We ran r²SCAN+rVV10 on YGeTe3 (P21/m) and found that its interlayer sliding barrier is 2.08 meV Å⁻² and its interlayer sliding barrier (at the harder gap if there are two) is 2.08 meV Å⁻².
When TiTaPdPt (P4mm) is calculated with DFT (r2SCAN), the shear modulus G is 74.4 GPa, the E-modulus is 199 GPa, the ν is 0.34, the mass density is 13.7 g cm⁻³, the hydrostatic bulk modulus is 202 GPa and the universal anisotropy index A^U is 1.6.
When the PbZrxHf1−xO3 (x = 0.75)–bismuth scandate heterointerface, (001) orientation, at the in-plane lattice constant of BiScO3 is calculated with a dielectric-dependent hybrid + spin-orbit coupling, the valence-band offset (PbZr0.75Hf0.25O3 minus BiScO3) is -0.076 eV, the calculated bandgap of PbZr0.75Hf0.25O3 is 2.900 eV and the calculated bandgap of BiScO3 is 3.488 eV.
We ran r²SCAN+rVV10 on tin(100) on a Sn-ended titanium tin carbide (0001) (211 MAX structure) substrate and found that its work of separation (WoS) is 1.27 J/m², its W_adh (upper limit 2 × metal surface energy) is 1.19 J/m², its equilibrium contact angle is 0 ° and its interface spacing is 2.84 Å.
When the (110) surface of C6H5Br3Se (C2/c) (ending in H over H2Br2, from the bulk band edges) is calculated with hybrid DFT (HSE06), the surface electron affinity (EA) is 4.54 eV.
When La2Ni4Ga5 (Fmmm) is calculated with DFT (r2SCAN), the cell volume per atom is 17.1 Å^3/atom.
When Mg2CdZn3O6 (P3m1, #156) (under biaxial strain of -1.6% in the (10-10) plane) is calculated with DFT (r2SCAN), the cell length c is 14.81 Å, the mass density is 6.322 g cm⁻³, the mean nearest-neighbor separation is 2.115 Å, the smallest first-neighbour distance of zinc is 2.100 Å, the distance from zinc to the furthest atom in its first coordination sphere is 2.191 Å and the lattice strain Δd/d0 of the (10-10) planes is 1.378 %.
We ran r²SCAN+rVV10 on Co3PdSe8 (C2/m, #12) and found that its imaginary part of the interband dielectric function at 0.5 eV is 35, its imaginary part of the interband dielectric function at 0.75 eV is 27, its imaginary part of the interband dielectric function at 1 eV is 30, its imaginary part of the interband dielectric function at 1.25 eV is 24, its imaginary part of the interband dielectric function at 1.5 eV is 20 and its imaginary part of the interband dielectric function at 2 eV is 18.
We ran DFT (r2SCAN) on Ag2Au9Ge (P4/mmm) and found that its electric field gradient Vzz at Ag is 0.40 ×10²¹ V/m², its η of the EFG at Ag is 0.00, its electric field gradient Vzz at Ge is 1.72 ×10²¹ V/m², its η of the EFG at Ge is 0.00, its Ge quadrupolar coupling magnitude is 8.13 MHz and its frequency of the uppermost Ge NQR line is 1.35 MHz.
We ran DFT (r2SCAN) on MnP-type palladium monogermanide and found that its bulk modulus B is 137 GPa.
When RuCo6Ag3 (P3m1, #156) (+3.6% [1-100] uniaxial strain) is calculated with DFT (PBEsol), the calculated band-gap energy is 0.00 eV.
We ran r²SCAN with HSE06 band edges on the C_O defect in cadmium arsenate (P2_1/c, #14) (Wyckoff position 4e at (0.12, 0.56, 0.11)) (remark: further charges may be stable) and found that its number of unpaired electrons (q = +4) is 0.00, its number of unpaired electrons (q = +2) is 0.00, its number of unpaired electrons (q = +1) is 1 and its number of unpaired electrons (q = 0) is 0.00.